| Formula | Symmetry | Functional | Result |
|---|---|---|---|
| BrLiO₂Sr₂ | R3̄m | HSE06+BSE | binding energy E_bind of the lowest momentum-direct exciton 0.784 eV; first bright exciton energy EX 4.041 eV; index of refraction at 589 nm (excitons included) 1.933 |
| AgCoF3 | R-3c | r2SCAN+U | antiferromagnetic transition temperature 92 K; mean-field critical temperature 127 K; θCW -133 K; bandwidth of the spin-wave dispersion 22 meV; speed of the fastest magnons 7.8 km/s |